DFT results

Within r²SCAN, pyrochlore Er2Ru2O7 (at 300 K) is found to have an upper cut-off frequency enclosing 50% of the integrated spectral thermal conductivity κ(ω) for 100 nm grains of 61 cm^-1 and an upper cut-off frequency enclosing 90% of the integrated spectral thermal conductivity κ(ω) for 100 nm grains of 261 cm^-1.
WPd2Au (R-3m) was studied in r²SCAN, where its partial DOS of W 5d states at EF per eV and W atom equals 1.46, its partial DOS of Pd 4d states at EF per eV and Pd atom equals 0.76 and its partial DOS of Au 5d states at EF per eV and Au atom equals 0.13.